With HSEsol, we obtain for K2NaScAs2 (Ibam) a total magnetic moment of 0.00 μB/formula unit.
With r2SCAN+D4, we obtain for ScAsTe (P4/nmm) a total magnetic moment of 0.00 μB/formula unit.
With r2SCAN+rVV10, we obtain for TaMoTe4 (Pmn21) a total magnetic moment of 0.00 μB/formula unit.
With r²SCAN, we obtain for HfB6 (Pm-3m) a total magnetic moment of 0.00 μB/formula unit.
With r²SCAN, we obtain for Ca4Zr3V8TcO32 (Fmm2) (remark: the magnetic order is undecided) a total magnetic moment of 3.00 μB/formula unit.
With r²SCAN, we obtain for K3Sr2Ca2Bi3F20 (Amm2) a total magnetic moment of 0.00 μB/formula unit.
With r²SCAN, we obtain for Ca2La2O5 (P-3) a total magnetic moment of 0.00 μB/formula unit.
Calculations on Tl2PtS2 (Pnma) with r2SCAN+rVV10 yield a total magnetic moment of 0.00 μB/formula unit.
Calculations on Li2TaN2F (Pmmn) with r²SCAN yield a total magnetic moment of 0.00 μB/formula unit.
Calculations on Sc3AlO6 (Ia-3) with r²SCAN yield a total magnetic moment of 0.00 μB/formula unit.
Calculations on HfTa3Si2 (Fmm2) with r²SCAN yield a total magnetic moment of 0.00 μB/formula unit.
With r2SCAN+U, we obtain for Ba3FeSb2O6 (C2/m) a total magnetic moment of 0.00 μB/formula unit.
With r²SCAN, we obtain for Ta2RuOsP2 (Pmc21) a total magnetic moment of 0.00 μB/formula unit.
With r2SCAN+rVV10, we obtain for Sr2ZnGa7 (P-4m2) a total magnetic moment of 0.00 μB/formula unit.
With r²SCAN, we obtain for chalcopyrite beryllium silicon nitride (I-42d) a total magnetic moment of 0.00 μB/formula unit.
With r2SCAN+U, we obtain for NaZnVF6 (P-31c) a total magnetic moment of 2.00 μB/formula unit.
With HSE06+D3, we obtain for Ga2GeS (I-42d) a total magnetic moment of 0.00 μB/formula unit.
Calculations on LiGeCl3 (R3c) with r²SCAN yield a total magnetic moment of 0.00 μB/formula unit.
With LDA (VWN), we obtain for titanium(III) nitride (TiN) (I4/mmm) a total magnetic moment of 0.00 μB/formula unit.
With r²SCAN, we obtain for BiScSe (P4/nmm) a total magnetic moment of 0.00 μB/formula unit.
Calculations on cubic NpPd3 with r²SCAN yield a total magnetic moment of 0.00 μB/formula unit.
Calculations on BiAsO3 (I41md) with r²SCAN yield a total magnetic moment of 0.00 μB/formula unit.
With r²SCAN, we obtain for Tb4Fe2Ni2C4H (P42/mmc) (remark: 4f moments left out) a total magnetic moment of 1.05 μB/formula unit.
Calculations on half-Heusler TiCoAs (F-43m) with r²SCAN yield a total magnetic moment of 0.00 μB/formula unit.